TbRhSn (space group P-62m) | r2SCAN, harmonic | lowest zone-centre optical mode frequency calculated with r2SCAN (negative if imaginary): 82 cm⁻¹ | highest zone-centre mode frequency from r²SCAN, neglecting LO–TO splitting: 185 cm⁻¹ | DFT-r2SCAN zero point energy: 21.3 meV per atom | phonon entropy at 298 K calculated with r2SCAN: 125.4 J/(mol K)